First-principles data

Within r2SCAN, B3AsP2 (space group Cmc21) is found to have a unit cell volume of 295.0 Å³ and a number of formula units Z of 4.

Within HSE06, Ca2FeNi3P4 (space group P-4m2) (remark: not the ground state; doubtful: the cell isn't fully relaxed) is found to have a cell volume V (10 atoms) of 148.7 Å³.

SnAuY (space group P63mc, no. 186) was studied in PBE, where its unit cell volume equals 143.4 Å³ and its number of atoms in the cell equals 6.

NiCo3AgNb (space group R3m, no. 160) was studied in PBEsol, where its volume of the unit cell (hexagonal axes) equals 219.9 Å³ and its number of atoms in the cell equals 18.

Within optB88-vdW, GaV5 (space group Cmmm, no. 65) is found to have a unit cell volume of 161.6 Å³ and a number of atoms in the cell of 12.

Within PBEsol, rock-salt rubidium chloride (space group Fm-3m, no. 225) is found to have a unit cell volume of 280.2 Å³ and a number of atoms in the cell of 8.

Within PBEsol, B20 MnSi (space group P213) is found to have a volume of the conventional unit cell of 89.41 Å³, a number of formula units Z of 4 and a volume per atom of 11.18 Å³.

Al6Mn3V2Nb (space group Imm2, no. 44) was studied in LDA, where its unit cell volume equals 306.9 Å³ and its number of formula units Z equals 2.

Fe5GaZn2 (space group P4/mmm) was studied in PBEsol, where its conventional cell volume (16 atoms) equals 188.6 Å³.

Within SevenNet-l3i5 (machine-learned potential), AlCo4Fe2Si (space group P4/nmm, no. 129) is found to have a unit cell volume (16 atoms) of 181.9 Å³.

Within r2SCAN, In3Nb4 (space group I4/mmm, no. 139) is found to have a cell volume V (14 atoms) of 278.4 Å³ and a volume per atom of 19.88 Å³.

AgAuSc (space group P4/nmm, no. 129) was studied in r2SCAN+SOC, where its conventional cell volume equals 110.5 Å³, its number of atoms in the cell equals 6 and its volume per atom equals 18.42 Å³.